Simulation summary

crystal, space group, case, theory, remark, result
C4H6AgN3, I-42d, "H vacancy, site 16e at 0.06 0.62 0.63, in equilibrium with the phases into which the crystal would decompose", r²SCAN+rVV10 with HSE06 band edges, -, defect formation energy E^f for a mid-gap Fermi level 1.26 eV
1L-WSi₂N₄/1L-SnS₂, -, -, r²SCAN+rVV10, -, binding energy Eb 16.2 meV/Å²; vdW gap width 3.38 Å; interfacial dipole step ΔV -0.105 eV
C₁₂H₁₄O₂, #2, -, r²SCAN+rVV10, -, energy above the convex hull 198 meV per atom; cohesive energy 4.82 eV per atom; density 1.41 g/cc
AgIn31Sn16S16, P2, -, r²SCAN+rVV10, -, bulk modulus 45 GPa
BaTeO₃, #62, -, r²SCAN, -, energy above the convex hull 49 meV per atom; cohesive energy 4.61 eV per atom; density 5.22 g/cc; energy of formation including the spin-orbit interaction -2.038 eV per atom
Heusler MnCo₂Ge, -, -, PBEsol, -, electronic mean free path λ at room temperature weighted by contribution to the current 13 nm; transport spin polarization P (majority minus minority) 100 %
Mg2ScPd3, P4/mmm, -, HSE06, -, lowest zone-centre optic mode frequency (negative when imaginary) 87.93 1/cm
monolayer GaTe on HfSiS, -, -, r²SCAN+rVV10, -, unrelaxed interfacial cleavage energy 0.290 J m⁻²; height of the monolayer above the substrate surface 3.30 Å; work function Φ of the contact 4.72 eV; vacuum level shift on adding the 2D layer -0.103 eV
Sr₂Ba₂Sb₃, #12, -, r²SCAN+rVV10, -, elastic tensor component C44 18.5 GPa; elastic tensor component C55 11.7 GPa; elastic tensor component C66 18.1 GPa; elastic tensor component C15 -2.2 GPa; elastic tensor component C25 1.3 GPa; elastic tensor component C35 -0.4 GPa
Rb2KAlF6, Fm-3m, -, HSE06, -, calculated bandgap 8.9 eV
InBi₃O₆, #148, -, r²SCAN, -, electron effective mass mn* (density of states) 1.8 m_0; 300 K effective density of conduction-band states NC 6.2e+19 cm^-3; splitting between the lowest and second-lowest conduction bands 0.29 eV; mh 3.5 m_0; hole DOS mass mdh 9.2 m_0; valence band effective density of states Nv at room temperature 7e+20 cm^-3
BeFe₂W, #225, -, r²SCAN, -, imaginary part of the interband dielectric function at 0.5 eV 64; imaginary part of the interband dielectric function at 0.75 eV 39; imaginary part of the interband dielectric function at 1 eV 33; imaginary part of the interband dielectric function at 1.25 eV 32; imaginary part of the interband dielectric function at 1.5 eV 26; imaginary part of the interband dielectric function at 2 eV 27
Na6IrO6(O2), P-1, -, r²SCAN, -, on-site magnetic moment m_Ir 0.77 Bohr magnetons
Pb₂ZrTiO₆(100) [perovskite (110)] on SrBiO₃(010), -, -, r²SCAN+rVV10, -, minimum distance across the interface d_min 2.01 Å
CsSbF₄, #55, -, HSE06, -, calculated bandgap 5.8 eV
Pd2CuAg5, Pbam, -, r²SCAN, -, ε′(633 nm) -9.4; Im(ε) at 633 nm 12
Al₂AuZr₂, #127, -, r²SCAN, -, Fermi-level density of states g(EF) in the presence of SOC 0.27 per eV per atom
Cu₃SrAs₂, #12, -, r²SCAN, -, r2SCAN superconducting coherence length in the clean limit 1707 nm; clean-limit London penetration depth (r2SCAN) 73 nm; twice the first moment of the Eliashberg function α²F(ω) in r2SCAN 74 meV²; logarithmic moment ω_log of the Eliashberg spectral function at the r2SCAN level 9.9 meV
Y₂C₃(110) on BiSe₂(100), -, -, r²SCAN+rVV10, -, minimum distance across the interface d_min 2.79 Å
GdH₂, #225, -, r²SCAN, "metallic, and in good metals electrons carry most of the heat", Pugh's ductility index (B/G) 1.57; P-wave velocity VP 4.55 km s⁻¹; S-wave velocity VS 2.67 km s⁻¹; Debye velocity 2.96 km s⁻¹; Debye temperature (ΘD) 382 K; amorphous limit of the lattice thermal conductivity 1.0 W/(m·K)
FeCr₂N, #63, -, r²SCAN + SOC, -, m_orb(Cr) for M ∥ b -0.012 Bohr magnetons
FeLuBa₂O₆, #225, -, r²SCAN+U, -, 1D u_rms(Ba) at 298 K 0.072 Å; 1D u_rms(Lu) at 298 K 0.058 Å; 1D u_rms(Fe) at 298 K 0.052 Å; 1D u_rms(O) at 298 K 0.081 Å
PtNiZr₄, #97, -, r²SCAN, -, elastic tensor component C11 184 GPa; elastic tensor component C12 145 GPa; elastic tensor component C13 94.9 GPa; elastic tensor component C33 190 GPa; elastic tensor component C44 23.8 GPa; elastic tensor component C66 4.6 GPa
Ga₂Co₄Fe₃, #164, -, SevenNet-l3i5 (machine-learned potential), -, GH 38.47 GPa; Hill Young's modulus EH 106.5 GPa; elastic stiffness constant C11 258.5 GPa; elastic stiffness constant C12 128.0 GPa; elastic stiffness constant C13 80.95 GPa; elastic stiffness constant C33 286.6 GPa
InLaBa₂S₅, #36, at T = 600 K, r²SCAN+rVV10, -, κ_lat (a axis) 1.2 W/(m·K); lattice thermal conductivity along the b axis 0.45 W/(m·K); lattice thermal conductivity along the c axis 0.56 W/(m·K)
MoVAlO₇, #62, at T = 300 K, r²SCAN, -, κ_lat (a axis) 1.7 W/(m·K); lattice thermal conductivity along the b axis 5.4 W/(m·K); lattice thermal conductivity along the c axis 1.6 W/(m·K)
LaSiP₃, #14, -, HSE06 + SOC, -, Seebeck coefficient at zero doping and 900 K with 1/τ(E) ∝ DOS(E) -613 uV/K
C₁₁H₉Cl₂NO₆, #2, -, r²SCAN+rVV10, -, average volume per atom 10 Å^3/atom
Rb2AgHgF6, Fm-3m, -, r²SCAN, -, slope of ln(magnetic moment) vs. ln(volume) 0.96; bulk modulus of elasticity 63.1 GPa
Ti₂HfTe, #62, -, r²SCAN, -, nearest-neighbour Ti–Te distance 2.78 Å; nearest-neighbour Ti–Ti distance 2.80 Å; nearest-neighbour Hf–Te distance 2.88 Å
Au3InAl, P21/m, -, r²SCAN, -, mean atoms-in-molecules (AIM) basin volume for Au 23.3 Å³; mean atoms-in-molecules (AIM) basin volume for In 18.9 Å³; mean atoms-in-molecules (AIM) basin volume for Al 6.3 Å³
V₃WC₄, #25, -, HISS, -, average volume per atom 9 Å^3/atom